Computed values

HSE predicts that MgAl$_{2}$Se$_{4}$ in I$\bar{4}$, #82 has a cell volume V (Z = 2) of 357.8 Å³. GGA-PBEsol gives Cs$_{2}$PbCl$_{2}$At$_{2}$ in I4/mmm, #139 a cell volume V (14 atoms) of 611.8 Å³. r2SCAN+rVV10 gives Ca$_{2}$(O$_{2}$)Cl$_{2}$ in C2/m, #12 a cell volume V of 235.1 Å³ and a number of formula units Z of 2. MACE-MPA-0 (machine-learned potential) gives LuYAu$_{2}$Bi$_{4}$ in P4mm, #99 a cell volume V of 214.2 Å³ and a number of formula units Z of 1.